Simulation summary

compound & symmetry & case & method & result & measured \\
\hline
ZrMg₂O₄ & C2/m & - & GGA-PBEsol & lowest q = 0 optical phonon frequency ν_opt (minus sign if imaginary) 153.2 cm-1; ε_∞ (isotropic average) 3.514; directionally averaged linear coefficient of thermal expansion (CTE) at room temperature 7.560 10⁻⁶/K; macroscopic Grüneisen parameter at room temperature 1.259; molar heat capacity at constant pressure and 300 K 132.30 J/(mol K); entropy at 298.15 K 119.49 J/(mol K) & - \\
scheelite zirconium germanate (ZrGeO4) & - & under 15 GPa pressure & GGA-PBEsol & lowest q = 0 optical phonon frequency ν_opt (minus sign if imaginary) 163.0 cm-1; directionally averaged linear coefficient of thermal expansion (CTE) at room temperature 2.745 10⁻⁶/K; macroscopic Grüneisen parameter at room temperature 0.803; molar heat capacity at constant pressure and 300 K 104.28 J/(mol K); entropy at 298.15 K 90.78 J/(mol K) & - \\
RuRh & P-6m2 & - & PET-OMAD-S (machine-learned potential) & lowest q = 0 optical phonon frequency ν_opt (minus sign if imaginary) 188.4 cm-1; directionally averaged linear coefficient of thermal expansion (CTE) at room temperature 6.526 10⁻⁶/K; linear thermal expansivity normal to the c-axis at room temperature 4.608 10⁻⁶/K; linear thermal expansion coefficient parallel to the c axis at room temperature 10.36 10⁻⁶/K; macroscopic Grüneisen parameter at room temperature 2.108; molar heat capacity at constant pressure and 300 K 46.94 J/(mol K) & - \\
Ba3STe2 & P-3m1 & - & PET-OMAD-S (machine-learned potential) & lowest q = 0 optical phonon frequency ν_opt (minus sign if imaginary) 53.61 cm-1; directionally averaged linear coefficient of thermal expansion (CTE) at room temperature 12.49 10⁻⁶/K; linear thermal expansivity normal to the c-axis at room temperature 29.32 10⁻⁶/K; linear thermal expansion coefficient parallel to the c axis at room temperature -21.17 10⁻⁶/K; macroscopic Grüneisen parameter at room temperature 1.206; molar heat capacity at constant pressure and 300 K 148.80 J/(mol K) & - \\
barium telluride (BaTe) & P6₃/mmc & - & GGA-PBEsol & lowest q = 0 optical phonon frequency ν_opt (minus sign if imaginary) 68.01 cm-1; directionally averaged linear coefficient of thermal expansion (CTE) at room temperature 15.65 10⁻⁶/K; linear thermal expansivity normal to the c-axis at room temperature 15.92 10⁻⁶/K; linear thermal expansion coefficient parallel to the c axis at room temperature 15.11 10⁻⁶/K; macroscopic Grüneisen parameter at room temperature 1.458; molar heat capacity at constant pressure and 300 K 50.22 J/(mol K) & - \\
AgInTe2 & P-4m2 & - & r²SCAN & lowest q = 0 optical phonon frequency ν_opt (minus sign if imaginary) 30.65 cm-1; directionally averaged linear coefficient of thermal expansion (CTE) at room temperature 6.896 10⁻⁶/K; macroscopic Grüneisen parameter at room temperature 0.737; molar heat capacity at constant pressure and 300 K 97.88 J/(mol K); entropy at 298.15 K 191.48 J/(mol K) & AgInTe2 (I-42d): linear thermal expansion coefficient 5.5 10⁻⁶/K \\
AlHg₂CuS₄ & I4̄ & - & GGA-PBEsol & lowest q = 0 optical phonon frequency ν_opt (minus sign if imaginary) 36.66 cm-1; directionally averaged linear coefficient of thermal expansion (CTE) at room temperature 5.311 10⁻⁶/K; macroscopic Grüneisen parameter at room temperature 0.664; molar heat capacity at constant pressure and 300 K 181.36 J/(mol K); entropy at 298.15 K 278.16 J/(mol K) & - \\
PbHfGe₂O₈ & Cmmm & - & GGA-PBEsol & lowest q = 0 optical phonon frequency ν_opt (minus sign if imaginary) 62.14 cm-1; directionally averaged linear coefficient of thermal expansion (CTE) at room temperature 4.765 10⁻⁶/K; macroscopic Grüneisen parameter at room temperature 1.030; molar heat capacity at constant pressure and 300 K 229.4 J/(mol K); entropy at 298.15 K 227.2 J/(mol K) & - \\
ScNi2P2 & P-3m1 & - & PET-OMAD-S (machine-learned potential) & lowest q = 0 optical phonon frequency ν_opt (minus sign if imaginary) 132.4 cm-1; directionally averaged linear coefficient of thermal expansion (CTE) at room temperature 5.211 10⁻⁶/K; macroscopic Grüneisen parameter at room temperature 0.827; molar heat capacity at constant pressure and 300 K 109.30 J/(mol K); entropy at 298.15 K 123.25 J/(mol K) & - \\
Au₂YMg & Fm3̄m & - & r²SCAN & lowest q = 0 optical phonon frequency ν_opt (minus sign if imaginary) 57.95 cm-1; directionally averaged linear coefficient of thermal expansion (CTE) at room temperature 15.55 10⁻⁶/K; macroscopic Grüneisen parameter at room temperature 2.179; molar heat capacity at constant pressure and 300 K 101.00 J/(mol K); entropy at 298.15 K 184.76 J/(mol K) & - \\
AlNi₂Mg & P4/mmm & - & PET-OMAD-S (machine-learned potential) & lowest q = 0 optical phonon frequency ν_opt (minus sign if imaginary) 99.65 cm-1; directionally averaged linear coefficient of thermal expansion (CTE) at room temperature 14.06 10⁻⁶/K; macroscopic Grüneisen parameter at room temperature 1.790; molar heat capacity at constant pressure and 300 K 91.72 J/(mol K); entropy at 298.15 K 106.52 J/(mol K) & - \\
GaB₂NP₂ & P3m1 & - & PET-OMAD-S (machine-learned potential) & lowest q = 0 optical phonon frequency ν_opt (minus sign if imaginary) 135.4 cm-1; directionally averaged linear coefficient of thermal expansion (CTE) at room temperature 3.990 10⁻⁶/K; linear thermal expansivity normal to the c-axis at room temperature 4.026 10⁻⁶/K; linear thermal expansion coefficient parallel to the c axis at room temperature 3.918 10⁻⁶/K; macroscopic Grüneisen parameter at room temperature 0.834; molar heat capacity at constant pressure and 300 K 96.96 J/(mol K) & - \\
Al₅TaTi₂ & I4/mmm & - & GGA-PBEsol & lowest q = 0 optical phonon frequency ν_opt (minus sign if imaginary) 132.3 cm-1; directionally averaged linear coefficient of thermal expansion (CTE) at room temperature 9.629 10⁻⁶/K; macroscopic Grüneisen parameter at room temperature 1.552; molar heat capacity at constant pressure and 300 K 182.64 J/(mol K); entropy at 298.15 K 197.60 J/(mol K) & - \\
ordered Mg₂Si₀.₅Ge₀.₅ & R3̄m & - & r²SCAN & lowest q = 0 optical phonon frequency ν_opt (minus sign if imaginary) 111.6 cm-1; directionally averaged linear coefficient of thermal expansion (CTE) at room temperature 13.85 10⁻⁶/K; linear thermal expansivity normal to the c-axis at room temperature 14.02 10⁻⁶/K; linear thermal expansion coefficient parallel to the c axis at room temperature 13.49 10⁻⁶/K; macroscopic Grüneisen parameter at room temperature 1.355; molar heat capacity at constant pressure and 300 K 69.24 J/(mol K) & - \\
TiWCr2 & Fm-3m & - & r²SCAN & lowest q = 0 optical phonon frequency ν_opt (minus sign if imaginary) 218.2 cm-1; directionally averaged linear coefficient of thermal expansion (CTE) at room temperature 6.497 10⁻⁶/K; macroscopic Grüneisen parameter at room temperature 1.634; molar heat capacity at constant pressure and 300 K 94.04 J/(mol K); entropy at 298.15 K 106.92 J/(mol K) & - \\
GeSi₂ & I4̄m2 & - & GGA-PBEsol & lowest q = 0 optical phonon frequency ν_opt (minus sign if imaginary) 97.70 cm-1; directionally averaged linear coefficient of thermal expansion (CTE) at room temperature 3.545 10⁻⁶/K; macroscopic Grüneisen parameter at room temperature 0.541; molar heat capacity at constant pressure and 300 K 63.24 J/(mol K); entropy at 298.15 K 70.86 J/(mol K) & - \\
Pb₂HfGeO₈ & Cmm2 & - & PET-OMAD-S (machine-learned potential) & lowest q = 0 optical phonon frequency ν_opt (minus sign if imaginary) 66.84 cm-1; directionally averaged linear coefficient of thermal expansion (CTE) at room temperature 4.852 10⁻⁶/K; macroscopic Grüneisen parameter at room temperature 0.924; molar heat capacity at constant pressure and 300 K 237.7 J/(mol K); entropy at 298.15 K 259.1 J/(mol K) & - \\
AlGaTe₃ & R3c & - & GGA-PBEsol & lowest q = 0 optical phonon frequency ν_opt (minus sign if imaginary) 53.12 cm-1; directionally averaged linear coefficient of thermal expansion (CTE) at room temperature 13.15 10⁻⁶/K; macroscopic Grüneisen parameter at room temperature 1.469; molar heat capacity at constant pressure and 300 K 122.05 J/(mol K); entropy at 298.15 K 205.90 J/(mol K) & - \\
Sn₃HfO₈ & Pmmm & - & r²SCAN & lowest q = 0 optical phonon frequency ν_opt (minus sign if imaginary) 64.24 cm-1; directionally averaged linear coefficient of thermal expansion (CTE) at room temperature 2.859 10⁻⁶/K; macroscopic Grüneisen parameter at room temperature 0.715; molar heat capacity at constant pressure and 300 K 223.3 J/(mol K); entropy at 298.15 K 217.9 J/(mol K) & - \\
ScAgS₂ & P3m1 & - & PET-OMAD-S (machine-learned potential) & lowest q = 0 optical phonon frequency ν_opt (minus sign if imaginary) 64.59 cm-1; directionally averaged linear coefficient of thermal expansion (CTE) at room temperature 9.574 10⁻⁶/K; linear thermal expansivity normal to the c-axis at room temperature -8.775 10⁻⁶/K; linear thermal expansion coefficient parallel to the c axis at room temperature 46.27 10⁻⁶/K; macroscopic Grüneisen parameter at room temperature 1.134; entropy at 298.15 K 140.40 J/(mol K) & - \\
LuInN2 & I41/amd & - & PET-OMAD-S (machine-learned potential) & lowest q = 0 optical phonon frequency ν_opt (minus sign if imaginary) 122.7 cm-1; directionally averaged linear coefficient of thermal expansion (CTE) at room temperature 18.81 10⁻⁶/K; linear thermal expansivity normal to the c-axis at room temperature 18.97 10⁻⁶/K; linear thermal expansion coefficient parallel to the c axis at room temperature 18.50 10⁻⁶/K; macroscopic Grüneisen parameter at room temperature 3.044; molar heat capacity at constant pressure and 300 K 87.52 J/(mol K) & - \\
Nb2CrRu & Fm-3m & - & PET-OMAD-S (machine-learned potential) & lowest q = 0 optical phonon frequency ν_opt (minus sign if imaginary) 191.7 cm-1; directionally averaged linear coefficient of thermal expansion (CTE) at room temperature 6.918 10⁻⁶/K; macroscopic Grüneisen parameter at room temperature 1.759; molar heat capacity at constant pressure and 300 K 93.76 J/(mol K); entropy at 298.15 K 116.04 J/(mol K) & - \\
Lu₃MgN & Pm3̄m & - & GGA-PBEsol & lowest q = 0 optical phonon frequency ν_opt (minus sign if imaginary) 87.73 cm-1; directionally averaged linear coefficient of thermal expansion (CTE) at room temperature 8.938 10⁻⁶/K; macroscopic Grüneisen parameter at room temperature 1.194; molar heat capacity at constant pressure and 300 K 119.05 J/(mol K); entropy at 298.15 K 177.55 J/(mol K) & - \\
Ti₂N₂S & P3̄m1 & - & PET-OMAD-S (machine-learned potential) & lowest q = 0 optical phonon frequency ν_opt (minus sign if imaginary) 176.7 cm-1; directionally averaged linear coefficient of thermal expansion (CTE) at room temperature 7.777 10⁻⁶/K; linear thermal expansivity normal to the c-axis at room temperature 4.116 10⁻⁶/K; linear thermal expansion coefficient parallel to the c axis at room temperature 15.10 10⁻⁶/K; macroscopic Grüneisen parameter at room temperature 1.546; molar heat capacity at constant pressure and 300 K 95.70 J/(mol K) & - \\
Hf₃CN₂ & I4/mmm & - & PET-OMAD-S (machine-learned potential) & lowest q = 0 optical phonon frequency ν_opt (minus sign if imaginary) 125.5 cm-1; directionally averaged linear coefficient of thermal expansion (CTE) at room temperature 6.894 10⁻⁶/K; macroscopic Grüneisen parameter at room temperature 1.893; molar heat capacity at constant pressure and 300 K 117.06 J/(mol K); entropy at 298.15 K 128.88 J/(mol K) & - \\
Ga₃PAsSb & Cm & - & PET-OMAD-S (machine-learned potential) & lowest q = 0 optical phonon frequency ν_opt (minus sign if imaginary) 65.31 cm-1; directionally averaged linear coefficient of thermal expansion (CTE) at room temperature 5.758 10⁻⁶/K; macroscopic Grüneisen parameter at room temperature 0.654; molar heat capacity at constant pressure and 300 K 138.84 J/(mol K); entropy at 298.15 K 199.44 J/(mol K) & - \\
PbMgSSe & R3m & - & r²SCAN & lowest q = 0 optical phonon frequency ν_opt (minus sign if imaginary) 67.70 cm-1; directionally averaged linear coefficient of thermal expansion (CTE) at room temperature 18.66 10⁻⁶/K; linear thermal expansivity normal to the c-axis at room temperature 17.91 10⁻⁶/K; linear thermal expansion coefficient parallel to the c axis at room temperature 20.16 10⁻⁶/K; macroscopic Grüneisen parameter at room temperature 2.050; molar heat capacity at constant pressure and 300 K 98.80 J/(mol K) & - \\
MoSi & P4/nmm & - & GGA-PBEsol & lowest q = 0 optical phonon frequency ν_opt (minus sign if imaginary) 223.0 cm-1; directionally averaged linear coefficient of thermal expansion (CTE) at room temperature 6.098 10⁻⁶/K; linear thermal expansivity normal to the c-axis at room temperature 6.056 10⁻⁶/K; linear thermal expansion coefficient parallel to the c axis at room temperature 6.184 10⁻⁶/K; macroscopic Grüneisen parameter at room temperature 1.626; molar heat capacity at constant pressure and 300 K 44.22 J/(mol K) & - \\
AlGa₂P₂N & Cm & - & GGA-PBEsol & lowest q = 0 optical phonon frequency ν_opt (minus sign if imaginary) 109.1 cm-1; directionally averaged linear coefficient of thermal expansion (CTE) at room temperature 4.849 10⁻⁶/K; macroscopic Grüneisen parameter at room temperature 0.755; molar heat capacity at constant pressure and 300 K 122.64 J/(mol K); entropy at 298.15 K 133.14 J/(mol K) & - \\
InCdSbSe & R3m & - & r²SCAN & lowest q = 0 optical phonon frequency ν_opt (minus sign if imaginary) 33.78 cm-1; directionally averaged linear coefficient of thermal expansion (CTE) at room temperature 6.758 10⁻⁶/K; macroscopic Grüneisen parameter at room temperature 0.755; molar heat capacity at constant pressure and 300 K 97.04 J/(mol K); entropy at 298.15 K 173.80 J/(mol K) & - \\
ordered Sn₀.₅Ge₀.₅O₂ & Cmmm & - & GGA-PBEsol & lowest q = 0 optical phonon frequency ν_opt (minus sign if imaginary) 116.5 cm-1; directionally averaged linear coefficient of thermal expansion (CTE) at room temperature 4.511 10⁻⁶/K; macroscopic Grüneisen parameter at room temperature 0.994; molar heat capacity at constant pressure and 300 K 55.08 J/(mol K); entropy at 298.15 K 50.76 J/(mol K) & - \\
ordered In₀.₂₅Ga₀.₂₅Al₀.₅N & Amm2 & - & GGA-PBEsol & lowest q = 0 optical phonon frequency ν_opt (minus sign if imaginary) 110.3 cm-1; directionally averaged linear coefficient of thermal expansion (CTE) at room temperature 3.683 10⁻⁶/K; macroscopic Grüneisen parameter at room temperature 0.819; molar heat capacity at constant pressure and 300 K 34.36 J/(mol K); entropy at 298.15 K 29.70 J/(mol K) & - \\